DFT-r2SCAN gives CaIn2SnO6 (space group R3) an electrons per atom (filled shells, In 5s) of 0.6, a band centre from the valence band top (filled shells, In 5s) of -4.46 eV, an electrons per atom (filled shells, In 5p) of 0.7, a band centre from the valence band top (filled shells, In 5p) of -2.55 eV, an electrons per atom (filled shells, Sn 5s) of 0.7 and a band centre from the valence band top (filled shells, Sn 5s) of -5.67 eV.
DFT-r2SCAN predicts that Cs2Pt(CN)4Br2 (space group C2/c) has an electrons per atom (filled shells, N 2p) of 3.6, a band centre from the valence band top (filled shells, N 2p) of -2.01 eV, an electrons per atom (filled shells, Br 4p) of 5.3 and a band centre from the valence band top (filled shells, Br 4p) of -0.91 eV.
DFT-r2SCAN predicts that Sr2AuGa4Al3 (space group P-4m2) has an electrons per atom (filled shells, Al 3p) of 2.3 and a band centre from the Fermi level (filled shells, Al 3p) of -3.33 eV.
r2SCAN+rVV10 predicts that Cd3PI2Cl (space group Pm) has an electrons per atom (filled shells, Cd 4d) of 10, a band centre from the valence band top (filled shells, Cd 4d) of -8.12 eV, an electrons per atom (filled shells, P 3p) of 4.6, a band centre from the valence band top (filled shells, P 3p) of -1.51 eV, an electrons per atom (filled shells, I 5p) of 5.6 and a band centre from the valence band top (filled shells, I 5p) of -2.15 eV.
DFT-r2SCAN predicts that K2TiHF7 (space group P21/m) has an electrons per atom (filled shells, K 3p) of 6.0, a band centre from the valence band top (filled shells, K 3p) of -8.73 eV, an electrons per atom (filled shells, Ti 3d) of 1.7, a band centre from the valence band top (filled shells, Ti 3d) of -2.32 eV, an electrons per atom (filled shells, H 1s) of 0.3 and a band centre from the valence band top (filled shells, H 1s) of -4.91 eV.
r2SCAN+rVV10 gives Au2TeS (space group Cm) an electrons per atom (filled shells, Au 5d) of 9.5, a band centre from the Fermi level (filled shells, Au 5d) of -4.06 eV, an electrons per atom (filled shells, Te 5s) of 1.9, a band centre from the Fermi level (filled shells, Te 5s) of -11.66 eV, an electrons per atom (filled shells, Te 5p) of 4.2 and a band centre from the Fermi level (filled shells, Te 5p) of -3.38 eV.
r2SCAN+rVV10 gives KBaCrS4 (space group P21/m) an electrons per atom (filled shells, S 3p) of 4.8 and a band centre from the Fermi level (filled shells, S 3p) of -2.65 eV.
r2SCAN+rVV10 gives Ba2PbB2S6 (space group C2/m) an electrons per atom (filled shells, Ba 5p) of 6.0, a band centre from the valence band top (filled shells, Ba 5p) of -12.54 eV, an electrons per atom (filled shells, Pb 6s) of 1.9, a band centre from the valence band top (filled shells, Pb 6s) of -7.15 eV, an electrons per atom (filled shells, Pb 6p) of 1.5 and an electrons per atom (filled shells, B 2p) of 2.3.
DFT-r2SCAN predicts that CaMgF4 (space group P4/nbm) has an electrons per atom (filled shells, F 2p) of 5.8 and a band centre from the valence band top (filled shells, F 2p) of -1.21 eV.
r2SCAN+rVV10 predicts that K3SiPo3 (space group C2/m) has an electrons per atom (filled shells, K 3p) of 6.0, a band centre from the valence band top (filled shells, K 3p) of -14.15 eV, an electrons per atom (filled shells, Si 3p) of 2.5, a band centre from the valence band top (filled shells, Si 3p) of -3.77 eV, an electrons per atom (filled shells, Po 6p) of 4.8 and a band centre from the valence band top (filled shells, Po 6p) of -1.35 eV.
DFT-r2SCAN predicts that La2Ir4SnGe3 (space group P-4m2) has an electrons per atom (filled shells, Ge 4p) of 2.8 and a band centre from the Fermi level (filled shells, Ge 4p) of -3.94 eV.
r2SCAN+rVV10 gives Rb2UHfS6 (space group R-3m) an electrons per atom (filled shells, S 3p) of 4.5 and a band centre from the valence band top (filled shells, S 3p) of -2.27 eV.
DFT-r2SCAN predicts that Na3LiTh2S6 (space group C2/m) has an electrons per atom (filled shells, Th 6d) of 2.3, an electrons per atom (filled shells, Th 5f) of 0.7, a band centre from the valence band top (filled shells, Th 5f) of -0.64 eV, an electrons per atom (filled shells, S 3p) of 4.9 and a band centre from the valence band top (filled shells, S 3p) of -1.07 eV.
DFT-r2SCAN predicts that La12Cu5In (space group Immm) has an electrons per atom (filled shells, In 5s) of 1.2, a band centre from the Fermi level (filled shells, In 5s) of -5.29 eV, an electrons per atom (filled shells, In 5p) of 2.3 and a band centre from the Fermi level (filled shells, In 5p) of -1.22 eV.
r2SCAN+rVV10 gives K5CuAs2 (space group P63/mmc) an electrons per atom (filled shells, K 3p) of 6.0, a band centre from the valence band top (filled shells, K 3p) of -14.98 eV, an electrons per atom (filled shells, Cu 3d) of 9.8, a band centre from the valence band top (filled shells, Cu 3d) of -2.07 eV, an electrons per atom (filled shells, As 4s) of 1.8 and a band centre from the valence band top (filled shells, As 4s) of -9.35 eV.
r2SCAN+rVV10 predicts that RbCd3Cl7 (space group C2/m) has an electrons per atom (filled shells, Rb 4p) of 6.0, a band centre from the valence band top (filled shells, Rb 4p) of -8.57 eV, an electrons per atom (filled shells, Cd 4d) of 10, a band centre from the valence band top (filled shells, Cd 4d) of -6.75 eV, an electrons per atom (filled shells, Cl 3p) of 5.7 and a band centre from the valence band top (filled shells, Cl 3p) of -1.50 eV.
r2SCAN+rVV10 gives C10H10Br4I2N2O2U (space group P-1) an electrons per atom (filled shells, I 5p) of 4.8, a band centre from the valence band top (filled shells, I 5p) of -1.20 eV, an electrons per atom (filled shells, Br 4p) of 5.4 and a band centre from the valence band top (filled shells, Br 4p) of -0.84 eV.
DFT-r2SCAN predicts that Y2ZrIr4Ga3 (space group P-4m2) has an electrons per atom (filled shells, Ga 4s) of 1.2, a band centre from the Fermi level (filled shells, Ga 4s) of -7.24 eV, an electrons per atom (filled shells, Ga 4p) of 2.3 and a band centre from the Fermi level (filled shells, Ga 4p) of -3.29 eV.
r2SCAN+U gives RbTl2MoF6 (space group P21/c) an electrons per atom (filled shells, Rb 4p) of 5.9, a band centre from the valence band top (filled shells, Rb 4p) of -9.71 eV, an electrons per atom (filled shells, Tl 6s) of 1.9, a band centre from the valence band top (filled shells, Tl 6s) of -3.55 eV, an electrons per atom (filled shells, Tl 6p) of 0.4 and a band centre from the valence band top (filled shells, Tl 6p) of -4.22 eV.
r2SCAN+rVV10 gives SbP2 (space group C2/m) an electrons per atom (filled shells, Sb 5s) of 1.8, a band centre from the Fermi level (filled shells, Sb 5s) of -8.78 eV, an electrons per atom (filled shells, Sb 5p) of 3.0, a band centre from the Fermi level (filled shells, Sb 5p) of -2.85 eV, an electrons per atom (filled shells, P 3p) of 3.3 and a band centre from the Fermi level (filled shells, P 3p) of -4.22 eV.
DFT-r2SCAN gives Nb2Pd (space group P4/nmm) an electrons per atom (filled shells, Nb 4d) of 4.2, a band centre from the Fermi level (filled shells, Nb 4d) of -2.00 eV, an electrons per atom (filled shells, Pd 4d) of 9.2 and a band centre from the Fermi level (filled shells, Pd 4d) of -3.57 eV.
DFT-r2SCAN predicts that Cu4SnSb (space group F-43m) has an electrons per atom (filled shells, Sb 5s) of 1.8, a band centre from the Fermi level (filled shells, Sb 5s) of -9.16 eV, an electrons per atom (filled shells, Sb 5p) of 3.4 and a band centre from the Fermi level (filled shells, Sb 5p) of -4.44 eV.
DFT-r2SCAN predicts that ScPd4Ag3 (space group I4/mmm) has an electrons per atom (filled shells, Sc 3d) of 1.7, a band centre from the Fermi level (filled shells, Sc 3d) of -2.92 eV, an electrons per atom (filled shells, Pd 4d) of 9.4, a band centre from the Fermi level (filled shells, Pd 4d) of -2.67 eV, an electrons per atom (filled shells, Ag 4d) of 9.8 and a band centre from the Fermi level (filled shells, Ag 4d) of -4.70 eV.
r2SCAN+rVV10 gives RbTbS2 (space group R-3m) an electrons per atom (filled shells, Rb 4p) of 6.0, a band centre from the valence band top (filled shells, Rb 4p) of -10.11 eV, an electrons per atom (filled shells, Tb 5d) of 1.8, an electrons per atom (filled shells, S 3p) of 4.9 and a band centre from the valence band top (filled shells, S 3p) of -1.40 eV.